Calculated properties

Task: estimate the HSE06+D3(BJ) result for C₂₆H₁₈Se₂ (space group #2) (pressurized to 2 GPa) (remark: doubtful: the cell isn't fully relaxed).
Answer: conduction-band effective mass 5.25 mₑ

Task: estimate the r²SCAN+rVV10 with HSE06 band edges result for Se_S in Mg₄Se₃S (space group #31) (in the growth regime where the defect forms most readily).
Answer: defect formation energy at mid-gap -0.07 eV

Task: estimate the HSE06 result for Cs on Cd's site in CsCdBr3 (space group P63/mmc) (remark: further charges may be stable).
Answer: (0/1-) acceptor level above the valence band 0.63 eV and (0/1-) acceptor level below the conduction band 3.49 eV

Q: What does TM give for Ca₂HgNSb (space group #123)?
A: The E_form is -0.6 eV/atom.

Task: estimate the r2SCAN result for K₂PbSc₂O₆ (space group #12).
Answer: number of electrons in occupied 3d states per Sc atom 1.2, occupied Sc 3d band center relative to the valence band maximum -1.86 eV, number of electrons in occupied 2p states per O atom 5.0 and occupied O 2p band center relative to the valence band maximum -1.31 eV

Q: What does PBEsol give for Na₂YBiTe₄ (space group #10) (+1% (100) biaxial strain)?
A: The static relative permittivity is 24.

Task: estimate the r²SCAN+U result for Fe2(OH)3Cl (space group P21/c).
Answer: Curie-Weiss temperature θCW -19 K

Q: What does rVV10 give for C₁₉Cr₂Fe₃O₁₉Sb₂ (space group #2) (under uniaxial strain of -3% in the [010] direction) (remark: doubtful: the cell isn't fully relaxed)?
A: The theoretical E_gap is 1.5 eV.

Task: estimate the r²SCAN+U result for Sr₃Cu₂Tc₃O₁₀ (space group #2).
Answer: density ρ 6.28 g/cm3 and formation energy with respect to competing phases 72 meV/atom

Task: estimate the r2SCAN result for VCoPt₂ (space group #139).
Answer: E_form -0.5 eV/atom

Q: What does rVV10 give for MgLa2GeO6 (space group C2/m)?
A: The conduction-band effective mass is 0.74 mₑ.

Q: What does r²SCAN+rVV10 give for two-layer MoSe₂ (remark: this method failed a lab check: work of separation)?
A: The work of separation W_sep is 0.353 J m⁻².

Task: estimate the r2SCAN result for Co₄MnS₈ (space group #12) (300 K).
Answer: median mean free path of heat-carrying phonons 35 nm, median heat-carrier speed 3.1 km/s and median relaxation time of heat-carrying phonons 12 ps

Task: estimate the r2SCAN result for KTlZn2P2 (space group P-3m1).
Answer: Debye temperature from elastic constants 276.1 K

Q: What does r2SCAN give for InNb₂S₄ (space group #44)?
A: The bare conduction-electron plasma energy Ep is 2.26 eV, the unscreened plasma energy (minimum over polarisation directions) is 0.31 eV, the energy of the lowest-lying plasmon is 8.64 eV, the solar-weighted absorptance of an optically thick sample is 67 %, the daylight transmission at 10 nm thickness is 44 % and the width of the hyperbolic region is 0.26 eV.

Q: What does HSE06 give for interstitial zirconium diffusion in MgO (space group #225) (rock-salt, +4 charge state) (remark: 1 of the search's elastic bands or relaxations gave no result, which could hide a lower path; r2SCAN's barrier changed by -0.43 eV from the smaller supercell to the larger, so it may not be converged in the cell's size)?
A: The migration barrier in all three dimensions is 3.89 eV.